Computed values

Zn2SCl2 [#119] by r2SCAN+D4 => conventional cell volume 223.7 Å³, number of formula units Z 2
NbRhSb [#62] by r2SCAN+rVV10 => conventional cell volume 211.4 Å³, number of atoms in the cell 12
kesterite AgCuZnSnSe4 by DFT-r2SCAN => conventional cell volume (16 atoms) 394.4 Å³
KTiCd5 [#2] by DFT-r2SCAN => conventional cell volume 1754 Å³, number of atoms in the cell 70
Na2CuZrO4 [#12] by r2SCAN+U => conventional cell volume (Z = 2) 186.1 Å³
L12 ScPd3 [#221] by DFT-PBE => conventional cell volume (Z = 1) 64.69 Å³, volume per atom 16.17 Å³
CoPd2 [#71] by MEAM (force field) => conventional cell volume 80.23 Å³, number of atoms in the cell 6
Sc15Ru20In4Ga [P1] by DFT-r2SCAN => conventional cell volume (40 atoms) 649.2 Å³
LiSiB [F-43m] by r2SCAN+rVV10 => conventional cell volume (12 atoms) 124.0 Å³
VCu3 [#139] by DFT-r2SCAN => conventional cell volume (8 atoms) 95.47 Å³
ordered Sn0.1875Si0.125Ge0.6875 [#6] by DFT-r2SCAN => conventional cell volume 394.2 Å³, number of atoms in the cell 16, volume per atom 24.64 Å³
MoAl12 [#204] by PET-OMat-S (machine-learned potential) => conventional cell volume (Z = 2) 437.8 Å³, volume per atom 16.84 Å³
L12 Pd3Sn [#221] by MS2 => conventional cell volume 63.44 Å³, number of formula units Z 1, volume per atom 15.86 Å³
Sc4Ru2NiGa [#166] by DFT-PBEsol => conventional cell volume (hexagonal axes) 390.3 Å³, number of formula units Z 3
Zr4HfSiN2 [#187] by vdW-DF3-opt2 => conventional cell volume (8 atoms) 131.6 Å³
GdCuMnGe2 [#119] by DFT-r2SCAN => conventional cell volume (Z = 2) 176.3 Å³